Computed values

rev-vdW-DF2 gives AgB [I4/mmm, No. 139] a unit cell volume of 114.9 Å³ and a number of formula units Z of 4.
r²SCAN+U predicts that Cs₂Cu₃F₁₁Sb [Cm, No. 8] has a unit cell volume (Z = 2) of 569.2 Å³ and a volume per atom of 16.74 Å³.
r²SCAN+rVV10 gives C₁₄H₁₃N₃OS [P-1, No. 2] a unit cell volume (64 atoms) of 620.2 Å³.
PBE+U gives BaTi2Mn2O9 [Pmmn] a unit-cell volume of 343.8 Å³ and a number of formula units Z of 2.
r²SCAN+SOC predicts that C₂Ge₅Ta₂Zr [I4/mmm, No. 139] has a cell volume V of 316.9 Å³ and a number of formula units Z of 2.
r2SCAN predicts that CuMgSTe [P4/mmm, No. 123] has a volume of the conventional unit cell of 79.59 Å³, a number of formula units Z of 1 and a volume per atom of 19.90 Å³.
r2SCAN predicts that Pt2Al [Pnma] has a cell volume (12 atoms) of 175.1 Å³.
r2SCAN gives CaMgP [I4/mmm, No. 139] a unit-cell volume of 254.6 Å³ and a number of atoms in the cell of 12.
r²SCAN+rVV10 predicts that YBiB₁₅C₁₁N₁₅H₂₆Te₃ [P1, No. 1] has a unit-cell volume (Z = 1) of 735.8 Å³.
r2SCAN gives CuCd2GaSe4 [I-4] a cell volume (Z = 2) of 401.4 Å³ and a volume per atom of 25.09 Å³.
r²SCAN+D4 predicts that (C₄H₆O₂)(Cl₂) [P-1, No. 2] has a unit-cell volume (14 atoms) of 159.2 Å³.
PET-OMat-S (machine-learned potential) gives CoCu5 [P4/mmm] a cell volume (6 atoms) of 69.90 Å³.
r²SCAN+U gives Ba2CoO4 [P21/c] a cell volume V (Z = 4) of 475.2 Å³.
PBEsol predicts that CoNiZn2 [P4/mmm] has a unit cell volume (4 atoms) of 45.38 Å³.
r²SCAN+U gives CaCrF₅ [C2/c, No. 15] a cell volume V (28 atoms) of 395.6 Å³.
PET-OMAD-S+D3(BJ) (machine-learned potential) predicts that In3Se2S [Cm] has a volume of the unit cell (Z = 4) of 634.6 Å³.
r²SCAN+rVV10 gives C₂₅H₂₀Cl₄O₈S₄Si [I-4, No. 82] a unit-cell volume (Z = 2) of 1473 Å³.
PBEsol predicts that AgO₂Sr [P4/mmm, No. 123] has a volume of the conventional unit cell of 58.19 Å³ and a number of formula units Z of 1.
HSE06 predicts that BC₂Mo₂Sc₂ [P1, No. 1] has a unit cell volume (Z = 2) of 186.0 Å³.
r2SCAN predicts that CaP₂Ru₂ [I4/mmm, No. 139] has a cell volume of 161.8 Å³ and a number of formula units Z of 2.
r²SCAN+D3 predicts that In₂Na₂S₆Si [Cc, No. 9] has a cell volume (44 atoms) of 1074 Å³ and a volume per atom of 24.42 Å³.
PET-MAD-S 1.6+D3(BJ) (machine-learned potential) gives HfSn3S7Se [P3m1] a conventional cell volume of 279.1 Å³ and a number of atoms in the cell of 12.
PBEsol+D3(BJ) predicts that CdHgMgTe₄Zn [Pmm2, No. 25] has a volume of the unit cell of 248.3 Å³ and a number of formula units Z of 1.
r2SCAN gives ILaO [P4/nmm, No. 129] a volume of the conventional unit cell of 165.7 Å³ and a number of formula units Z of 2.